- CaSc3Al8 in P3m1: DFT (r2SCAN) resistivity–mean free path product along the worst axis 15.4 ×10⁻¹⁶ Ω m²
- Rb2Mg5Pb3 in I4/mmm: DFT (r2SCAN) resistivity–mean free path product along the worst axis 540 ×10⁻¹⁶ Ω m²
- Au8GaAl2 in C2/m: DFT (r2SCAN) resistivity–mean free path product along the worst axis 20.7 ×10⁻¹⁶ Ω m²
- La4GaGe3 in Pmm2: DFT (r2SCAN) resistivity–mean free path product along the worst axis 267 ×10⁻¹⁶ Ω m²
- Sc2HfFe in Cmcm: DFT (r2SCAN) resistivity–mean free path product along the worst axis 39.1 ×10⁻¹⁶ Ω m²
- FePt2 in Immm: DFT (r2SCAN) resistivity–mean free path product along the worst axis 13.5 ×10⁻¹⁶ Ω m², transport spin polarization Pt 31 %
- Ti4AuGaN2 in P-6m2: DFT (r2SCAN) resistivity–mean free path product along the worst axis 23.4 ×10⁻¹⁶ Ω m²
- MnFeAlB2 in Amm2: DFT (r2SCAN) resistivity–mean free path product along the worst axis 35.0 ×10⁻¹⁶ Ω m²
- LaIr2Al9 in I4_1/amd: DFT (r2SCAN) resistivity–mean free path product along the worst axis 45.0 ×10⁻¹⁶ Ω m²
- Au5Zn3 in Cmmm: DFT (r2SCAN) resistivity–mean free path product along the worst axis 11.6 ×10⁻¹⁶ Ω m²
- Pa3Hg in P4/mmm: DFT (r2SCAN) resistivity–mean free path product along the worst axis 8.63 ×10⁻¹⁶ Ω m²
- Sr6PdAg5 in Cmmm: DFT (r2SCAN) resistivity–mean free path product along the worst axis 13.7 ×10⁻¹⁶ Ω m²